Simulation summary

Li3MnSnP3 (Pmmn) was studied in r2SCAN, where its total magnetic moment equals 0.00 μB per formula unit.

LuMoO<sub>3</sub> (#14) was studied in r2SCAN, where its magnetic moment equals 0.00 μB/formula unit.

TmOs2 (P63/mmc) was studied in PBE (remark: 4f moments left out), where its total magnetic moment equals 0.00 μB/formula unit.

Within r2SCAN, LiCoO2 (lithium cobalt dioxide) (Pnma) is found to have a magnetic moment of 0.00 μB per formula unit.

Within r²SCAN+rVV10, Mg<sub>5</sub>TeSe<sub>3</sub>S (#160) is found to have a magnetic moment of 0.00 μB per formula unit.

IrOs<sub>2</sub>SbTe<sub>5</sub> (#62) was studied in r2SCAN, where its net magnetic moment equals 0.00 μB/formula unit.

Al<sub>2</sub>SnTe<sub>4</sub> (#85) was studied in r²SCAN+rVV10, where its magnetic moment equals 0.00 μB/formula unit.

Within HSE06, CaBeSi<sub>2</sub>P<sub>4</sub> (#7) is found to have a magnetic moment of 0.00 μB per formula unit.

Ag<sub>2</sub>Au<sub>2</sub>Zn (#15) was studied in r2SCAN, where its net moment equals 0.00 μB per formula unit.

Within r2SCAN, Cu(BF4)F (P21/c) is found to have a net magnetic moment per formula unit of 0.00 μB.

Within optB88-vdW, Li<sub>2</sub>TcI<sub>6</sub> (#12) is found to have a total spin moment of 0.00 μB/formula unit.

Mn<sub>2</sub>OsSi (#216) was studied in r2SCAN (remark: not the ground state; doubtful: the run may have ended in a false, metastable or unconverged electronic or spin state), where its total magnetic moment equals 7.50 μB per formula unit.